Calculated properties

r2SCAN+U predicts that monoclinic NiSO4·H2O [C2/c, No. 15] (300 K) has a 50% quantile of the κL-weighted phonon frequency distribution for a 100 nm grain size of 87 cm⁻¹.
r²SCAN gives monoclinic Mg2 O7 P1 V1 [Cm, No. 8] (300 K) a 50% quantile of the κL-weighted phonon frequency distribution for a 100 nm grain size of 87 cm⁻¹ and a 90% quantile of the κL-weighted phonon frequency distribution for a 100 nm grain size of 307 cm⁻¹.
r2SCAN+U predicts that triclinic Co1 Nd2 O14 S2 Te2 [P-1, No. 2] (300 K) has a 50% quantile of the κL-weighted phonon frequency distribution for a 100 nm grain size of 49 cm⁻¹.
r²SCAN predicts that spinel Sn3N4 (300 K) has a 50% quantile of the κL-weighted phonon frequency distribution for a 100 nm grain size of 102 cm⁻¹ and a 90% quantile of the κL-weighted phonon frequency distribution for a 100 nm grain size of 237 cm⁻¹.
r²SCAN gives orthorhombic Cl1 O4 Sr2 V1 [Pbcm, No. 57] (300 K) a 50% quantile of the κL-weighted phonon frequency distribution for a 100 nm grain size of 64 cm⁻¹ and a 90% quantile of the κL-weighted phonon frequency distribution for a 100 nm grain size of 209 cm⁻¹.
r2SCAN+rVV10 predicts that SnSe2 [R-3m] (at 300 K) has a 50% quantile of the κL-weighted phonon frequency distribution for a 100 nm grain size of 69 cm⁻¹ and a 90% quantile of the κL-weighted phonon frequency distribution for a 100 nm grain size of 137 cm⁻¹.
r²SCAN gives rhombohedral SrLa2HfO6 (strontium lanthanum hafnium oxide) [R3, No. 146] (600 K) a 50% quantile of the κL-weighted phonon frequency distribution for a 100 nm grain size of 52 cm⁻¹ and a 90% quantile of the κL-weighted phonon frequency distribution for a 100 nm grain size of 148 cm⁻¹.
r²SCAN gives chalcopyrite-type AgFeS2 (300 K) a 50% quantile of the κL-weighted phonon frequency distribution for a 100 nm grain size of 33 cm⁻¹ and a 90% quantile of the κL-weighted phonon frequency distribution for a 100 nm grain size of 120 cm⁻¹.
r2SCAN+rVV10 gives rhombohedral Cl1 N1 Zr1 [R-3m, No. 166] (300 K) a 50% quantile of the κL-weighted phonon frequency distribution for a 100 nm grain size of 110 cm⁻¹ and a 90% quantile of the κL-weighted phonon frequency distribution for a 100 nm grain size of 227 cm⁻¹.
r²SCAN predicts that Cd2GeAs4 [Pnma] (at 300 K) has a 50% quantile of the κL-weighted phonon frequency distribution for a 100 nm grain size of 34 cm⁻¹ and a 90% quantile of the κL-weighted phonon frequency distribution for a 100 nm grain size of 89 cm⁻¹.
r²SCAN gives SrMg2F6 [P-31m] (at 300 K) a 50% quantile of the κL-weighted phonon frequency distribution for a 100 nm grain size of 79 cm⁻¹ and a 90% quantile of the κL-weighted phonon frequency distribution for a 100 nm grain size of 238 cm⁻¹.
r2SCAN+U predicts that MgMo2O5 [Cmcm] (at 600 K) has a 50% quantile of the κL-weighted phonon frequency distribution for a 100 nm grain size of 91 cm⁻¹ and a 90% quantile of the κL-weighted phonon frequency distribution for a 100 nm grain size of 515 cm⁻¹.
r2SCAN+U gives monoclinic Fe2 O12 P3 V1 [C2/c, No. 15] (300 K) a 50% quantile of the κL-weighted phonon frequency distribution for a 100 nm grain size of 110 cm⁻¹ and a 90% quantile of the κL-weighted phonon frequency distribution for a 100 nm grain size of 325 cm⁻¹.
r²SCAN gives monoclinic La2YScO6 (lanthanum yttrium scandium oxide) [P2_1/c, No. 14] (600 K) a 50% quantile of the κL-weighted phonon frequency distribution for a 100 nm grain size of 55 cm⁻¹ and a 90% quantile of the κL-weighted phonon frequency distribution for a 100 nm grain size of 252 cm⁻¹.
r2SCAN+rVV10 gives Cu2HgSnTe2Se2 [C2] (at 300 K) a 50% quantile of the κL-weighted phonon frequency distribution for a 100 nm grain size of 37 cm⁻¹ and a 90% quantile of the κL-weighted phonon frequency distribution for a 100 nm grain size of 85 cm⁻¹.
r²SCAN gives β-Zr2N2S (300 K) a 50% quantile of the κL-weighted phonon frequency distribution for a 100 nm grain size of 135 cm⁻¹ and a 90% quantile of the κL-weighted phonon frequency distribution for a 100 nm grain size of 263 cm⁻¹.
r²SCAN gives CuZnP2O7 [P-1] (at 300 K) a 50% quantile of the κL-weighted phonon frequency distribution for a 100 nm grain size of 72 cm⁻¹ and a 90% quantile of the κL-weighted phonon frequency distribution for a 100 nm grain size of 222 cm⁻¹.
r2SCAN+rVV10 predicts that rhombohedral TlNdTe2 (thallium neodymium telluride) [R-3m, No. 166] (300 K) has a 50% quantile of the κL-weighted phonon frequency distribution for a 100 nm grain size of 31 cm⁻¹ and a 90% quantile of the κL-weighted phonon frequency distribution for a 100 nm grain size of 117 cm⁻¹.
r2SCAN+rVV10 gives tetragonal AgZn2InTe4 (silver zinc indium telluride) [I-42m, No. 121] (300 K) a 50% quantile of the κL-weighted phonon frequency distribution for a 100 nm grain size of 36 cm⁻¹ and a 90% quantile of the κL-weighted phonon frequency distribution for a 100 nm grain size of 89 cm⁻¹.
r2SCAN+U gives orthorhombic F1 O3 V2 [Cmcm, No. 63] (600 K) a 50% quantile of the κL-weighted phonon frequency distribution for a 100 nm grain size of 127 cm⁻¹ and a 90% quantile of the κL-weighted phonon frequency distribution for a 100 nm grain size of 342 cm⁻¹.
r²SCAN predicts that M'-DyTaO4 (300 K) has a 50% quantile of the κL-weighted phonon frequency distribution for a 100 nm grain size of 85 cm⁻¹ and a 90% quantile of the κL-weighted phonon frequency distribution for a 100 nm grain size of 363 cm⁻¹.
r²SCAN predicts that monoclinic SrAlTaO5 (strontium aluminum tantalum oxide) [C2/c, No. 15] (600 K) has a 50% quantile of the κL-weighted phonon frequency distribution for a 100 nm grain size of 91 cm⁻¹ and a 90% quantile of the κL-weighted phonon frequency distribution for a 100 nm grain size of 481 cm⁻¹.
r²SCAN gives monoclinic Cu1 Mg1 O12 P4 [C2/c, No. 15] (300 K) a 50% quantile of the κL-weighted phonon frequency distribution for a 100 nm grain size of 66 cm⁻¹.
r2SCAN+rVV10 predicts that orthorhombic BaEr2Se4 (barium erbium selenide) [Pnma, No. 62] (300 K) has a 50% quantile of the κL-weighted phonon frequency distribution for a 100 nm grain size of 50 cm⁻¹ and a 90% quantile of the κL-weighted phonon frequency distribution for a 100 nm grain size of 106 cm⁻¹.